Computed values

Compound; Symmetry; Method; Remark; Highest optical phonon frequency at Γ [cm^-1]
orthorhombic TiMo3; Immm; DFT-HSE06; without LO-TO splitting; 309